Computed values

compound; space group; functional; remark; net moment per formula unit [μB]
Rh-Zn compound RhZn; No. 221; r2SCAN; -; 0.00
Ir2FeGa; Fm-3m; r2SCAN; -; 4.54
Ca-Cd-Sn compound CaCdSn; No. 189; r2SCAN; -; 0.00
GdAsO4 (gadolinium(III) arsenate); No. 63; PBE; -; 0.00
CoNi2Cu; P4/mmm; r2SCAN; -; 3.09
thortveitite-type indium digermanate; -; r²SCAN+rVV10; -; 0.00
NbRhSb; Pnma; PBE; -; 0.00
CuMn2(AsO4)2; P-1; r²SCAN+U; -; 0.00
BiSc4Te3; I4/mmm; r²SCAN+rVV10; -; 0.00
La3Sb4SrTe4; No. 99; r²SCAN+rVV10; -; 0.00
La-Pt compound LaPt3; No. 221; r2SCAN; -; 0.00
NiGaF5; P21212; r²SCAN+U; -; 0.00
yttrium tin selenide Y2SnSe4; No. 25; r²SCAN+rVV10; -; 0.00
sodium platinum arsenide NaPtAs; No. 62; r2SCAN; -; 0.00
Ni-Ir compound NiIr2; No. 139; r2SCAN; -; 0.00
calcium beryllium oxide Ca12Be17O29; No. 216; r2SCAN; -; 0.00
Fe-Pt-Pd-Ni compound Fe4PtPd2Ni3; No. 99; HSE06; another spin order may be lower; 16.45
Fe(OH)3 (iron trihydroxide); No. 161; r²SCAN+U+rVV10; -; 0.00
sodium nickel sulfide Na2NiS2; No. 72; PBEsol; not the ground state; 1.27
lutetium iridium germanide LuIrGe; No. 189; r2SCAN; -; 0.00
BaPtCd; Pnma; PBE; -; 0.00
barium gallium rhodium oxide Ba5GaRh2O11; No. 62; r2SCAN; -; 3.00
spinel magnesium thiochromite; -; r²SCAN+rVV10; -; 6.00
strontium beryllium arsenide SrBeAs2; No. 44; r2SCAN; -; 0.00